Calculations on Ca₂Pt₄Ge₃Bi (P4̄m2) with r²SCAN yield a plasma frequency of 5.02 eV, an rms band velocity at the Fermi level of 6.77 ×10⁵ m/s, an electrical resistivity times electron MFP of 13.7 ×10⁻¹⁶ Ω m², a ħω_p,min of 3.61 eV, a largest principal value of ω_p of 5.59 eV and a ρλ along the most favorable axis of 10.6 ×10⁻¹⁶ Ω m². Calculations on CdSc₂Ag (P4/mmm) with PBEsol yield a compression modulus of 83 GPa. With PBEsol, we obtain for lanthanum substituting for calcium in Ca₂Mg₃Ir (P6₃/mmc) (1 in every 12 substituted) a density of states within about 0.4 eV of the Fermi energy of 0.605 states/eV per atom. Calculations on LiLa₄PdO₈ (Cmmm) with HSE06 yield a largest magnitude of the magnetisation integrated over one Pd-centred atomic sphere of 0.47 Bohr magnetons. Calculations on MgHfZrAg (P4mm) with r²SCAN (remark: metallic, and in good metals electrons carry most of the heat) yield a Wiedemann–Franz electronic thermal conductivity at 300 K of 43 W/m·K, a K/μ of 1.76, a longitudinal acoustic velocity of 4.26 km/s, a transverse speed of sound of 2.42 km/s, a mean acoustic wave velocity of 2.69 km/s, a θ_Debye of 291 K and a κ_L,min of 0.67 W/m·K. With r2SCAN+rVV10, we obtain for RbTl₃In₂Br₆ (C2/m) an In–Br nearest-neighbor distance of 3.28 angstrom, a Tl–Br nearest-neighbor distance of 3.28 angstrom and a Rb–Br nearest-neighbor distance of 3.35 angstrom. Calculations on Ta4NiP (P4/mcc) with PBEsol+SOC yield an intrinsic resistivity at 300 K of 80 μΩ-cm. Calculations on Na₂Sn (Cmcm) with r²SCAN yield a modulus of elasticity in shear of 13 GPa and an elastic modulus of 33 GPa. Calculations on VW₃Cr₄ (P4/mmm) with r²SCAN yield an average Bader charge of V of 0.60 e, an average Bader charge of W of -0.32 e and an average Bader charge of Cr of 0.09 e. Calculations on PuH₂I₃ (P1̄) with r2SCAN+rVV10 yield an E_coh of 3.02 eV per atom, a mass per unit volume of 4.96 g/cm^3 and an E_form (SOC) of -0.874 eV per atom. With r2SCAN+rVV10, we obtain for K3GaBi2 (Ibam) a distance to the convex hull of 21 meV/atom, an E_coh of 2.25 eV per atom, a mass per unit volume of 4.24 g/cm^3 and an E_form (SOC) of -0.430 eV per atom. Calculations on Y₂PdPb (P2₁/m) with OFR2 yield a density of states within about 0.4 eV of the Fermi energy of 0.472 states/eV per atom. Calculations on NbNi₂Zn₂ (Cmmm) with r²SCAN yield a Fermi-level DOS projected onto Nb 4d orbitals (per eV per Nb atom) of 0.84, a Fermi-level DOS projected onto Ni 3d orbitals (per eV per Ni atom) of 0.63 and a Fermi-level DOS projected onto Zn 3d orbitals (per eV per Zn atom) of 0.006. Calculations on the AlInP₂ (100) [zincblende (110)]/Si₃Ge (112) [diamond structure (110)] heterointerface, fit 2 with r2SCAN+rVV10 (remark: not checked against measurements) yield a VBO (film − the substrate) of -0.79 eV and a CBO (film − the substrate) of 0.56 eV. Calculations on magnesium substituting for aluminum in Ta₃AlC₂ MAX phase (1 in every 8 substituted) with r2SCAN+SOC (remark: doubtful: it includes the strain energy of another functional's geometry) yield an energy of substitution of 0.9 eV. With r²SCAN, we obtain for LaNiZn (P6̄2m) an ε′(633 nm) of -5.0 and an imaginary part of the dielectric function at 633 nm of 23. Calculations on AgCu₂Cl₄ (P4̄2m) with WC (remark: doubtful: the average over energy may be far from the value at the Fermi level itself, and can even change the other way) yield a density of states within about 0.2 eV of the Fermi energy of 1.101 states/eV per atom. Calculations on C18H16Cl2N4Pd (P-1) with HSE06 yield a calculated band gap of 4.1 eV. With HSE06, we obtain for Mg₂Al₂Se₄S (P3̄m1) a calculated minimum direct band gap of 2.40 eV, a calculated band gap with SOC of 2.26 eV and a calculated smallest same-k valence-to-conduction gap with SOC of 2.26 eV. With PBEsol, we obtain for BaMg₅P₄ (P3̄m1) (ε = +2.25% along [11̄00], all other strain components zero) (remark: without LO-TO splitting) a highest phonon wavenumber at q = 0 (without LO–TO splitting) of 339 1/cm. With r²SCAN, we obtain for Pt₂AgIn (P4/mmm) an ε′(633 nm) of -5.7 and an imaginary part of the dielectric function at 633 nm of 20. Calculations on Ca₃VCl₈ (R3̄m) with r2SCAN+U+rVV10 yield a net magnetization of 0.0 μ_B/atom. With r²SCAN, we obtain for La2Ni2Ga3 (C2/m) an imaginary part of the dielectric constant due to interband transitions at 0.5 eV of 77, an imaginary part of the dielectric constant due to interband transitions at 0.75 eV of 50, an imaginary part of the dielectric constant due to interband transitions at 1 eV of 38, an imaginary part of the dielectric constant due to interband transitions at 1.25 eV of 31, an imaginary part of the dielectric constant due to interband transitions at 1.5 eV of 22 and an imaginary part of the dielectric constant due to interband transitions at 2 eV of 20. With r²SCAN, we obtain for Ag₄BiF₈ (R3̄m) a current spin polarisation P of -100 %.